First-principles data

formula; symmetry; method; result
Ca2Tm2Cu5O10; P21/c; r2SCAN+U; unit cell volume (38 atoms) 453.7 Å³
TaFeSn; F-43m; r²SCAN; unit cell volume (Z = 4) 216.8 Å³
Li5Cu2Ni3O10; P-1; r²SCAN; "unit cell volume (20 atoms) 168.6 Å³; volume per atom 8.430 Å³"
L10 platinum manganese; -; GGA-PBEsol; "unit cell volume 27.92 Å³; number of atoms in the cell 2"
cubic diamond (carbon); -; r²SCAN; unit cell volume (8 atoms) 45.04 Å³
CaLaRhPd; Amm2; r²SCAN; "unit cell volume 187.4 Å³; number of atoms in the cell 8"
In2Te3; Cc; vdW-DF-cx; "unit cell volume (Z = 4) 725.7 Å³; volume per atom 36.28 Å³"
LiPbZrVO6; R3; r²SCAN; "unit cell volume (hexagonal axes, Z = 3) 362.4 Å³; volume per atom 12.08 Å³"
Lu3InSe5; P21/m; r2SCAN+rVV10; unit cell volume (Z = 2) 484.2 Å³
hexagonal Pd2Ge; P-62m; r²SCAN; "unit cell volume 135.5 Å³; number of atoms in the cell 9"
Sc3SbSe2Te4; Pm; rev-vdW-DF2; unit cell volume (Z = 1) 282.2 Å³
Mg5ScAl7Si5N18; P1; r²SCAN; "unit cell volume 384.8 Å³; number of formula units Z 1"
orthorhombic perchlorate of potash; -; revPBE+D3; "unit cell volume 382.1 Å³; number of formula units Z 4; volume per atom 15.92 Å³"
ZnAsP; P3m1; MACE-MPA-0 (machine-learned potential); unit cell volume (3 atoms) 53.88 Å³
Sc6SnB2Sb; P4/mmm; PET-OMAD-S (machine-learned potential); "unit cell volume 193.7 Å³; number of atoms in the cell 10; volume per atom 19.37 Å³"
Ca4Pt2Pd; R-3m; r²SCAN; "unit cell volume (hexagonal axes) 501.2 Å³; number of atoms in the cell 21"
Y6Zn4GaSn; C2/m; PET-OMAD-S (machine-learned potential); "unit cell volume (Z = 2) 539.0 Å³; volume per atom 22.46 Å³"
WTiC; P-3m1; HSE; "unit cell volume 74.59 Å³; number of formula units Z 2"
Sr7Sn3O2; Cmmm; r²SCAN; "unit cell volume (24 atoms) 681.1 Å³; volume per atom 28.38 Å³"
LiCr2Se4; P2/m; r²SCAN; "unit cell volume (Z = 1) 141.6 Å³; volume per atom 20.23 Å³"
Sr4Co2O7; Cmce; PBE+U; "unit cell volume 742.0 Å³; number of atoms in the cell 52; volume per atom 14.27 Å³"
BaCdOPo; P63mc; GGA-PBEsol; "unit cell volume 228.7 Å³; number of formula units Z 2"
InGa2Sb3; Cmc21; GGA-PBEsol; "unit cell volume (Z = 4) 730.5 Å³; volume per atom 30.44 Å³"
barium monotelluride; Cmcm; GGA-PBE; "unit cell volume (8 atoms) 329.7 Å³; volume per atom 41.21 Å³"